Mo$_2$IrPt$_5$ [#38] by GGA-PBEsol -> volume of the unit cell 238.0 Å³, number of atoms in the cell 16, volume per atom 14.88 Å³
Ta$_4$ZnGeC$_2$ [#187] by r²SCAN -> volume of the unit cell (8 atoms) 113.6 Å³
Fr2Pb2Ge2O7 [P-3m1] by r²SCAN -> volume of the unit cell (Z = 1) 271.7 Å³, volume per atom 20.90 Å³
ordered Ge$_{0.5}$Si$_{0.5}$C [#160] by LDA -> volume of the unit cell (hexagonal axes) 130.5 Å³, number of atoms in the cell 12, volume per atom 10.87 Å³
LiGaSe$_2$ [#46] by SevenNet-l3i5 (machine-learned potential) -> volume of the unit cell 768.6 Å³, number of formula units Z 8
HfZrO$_2$Se$_2$ [#25] by vdW-DF-cx -> volume of the unit cell 118.3 Å³, number of formula units Z 1, volume per atom 19.72 Å³
HgZn$_2$S$_2$Se [#156] by GGA-PBEsol -> volume of the unit cell (6 atoms) 133.7 Å³
Mo$_2$TiSe$_3$Te$_3$ [#8] by r2SCAN+rVV10 -> volume of the unit cell (18 atoms) 429.3 Å³, volume per atom 23.85 Å³
ordered Cd$_{0.5}$Zn$_{0.5}$Te [#160] by PBE+U -> volume of the unit cell (hexagonal axes, 12 atoms) 396.0 Å³
La2Pd3Ga5 [Ibam] by r²SCAN -> volume of the unit cell 781.6 Å³, number of formula units Z 4
LaFeSi [#129] by PBEsol+U -> volume of the unit cell (6 atoms) 115.1 Å³
Na3SbS3 [P213] by r²SCAN -> volume of the unit cell 650.4 Å³, number of atoms in the cell 28
TlIO$_3$ [#160] by r2SCANh -> volume of the unit cell (hexagonal axes, Z = 3) 278.4 Å³
Hf$_4$C$_2$SO [#12] by GGA-PBEsol -> volume of the unit cell 212.1 Å³, number of atoms in the cell 16, volume per atom 13.26 Å³
La3Sn2Si [Cmcm] by r²SCAN -> volume of the unit cell 725.0 Å³, number of atoms in the cell 24, volume per atom 30.21 Å³
Y$_8$GaAs$_3$Se$_4$ [#166] by r²SCAN -> volume of the unit cell (hexagonal axes, 48 atoms) 1183 Å³